Computed values

Q: What does r2SCAN meta-GGA give for HfBi (Cmcm, #63)?
A: The E_hull is 0.0 meV atom⁻¹, the cohesive energy Ec is 4.57 eV atom⁻¹, the D(EF) is 0.49 per eV per atom, the γ_bare is 2.30 mJ/(mol K²), the calculated density is 13.06 g/cm3 and the formation energy with SOC is -0.225 eV atom⁻¹.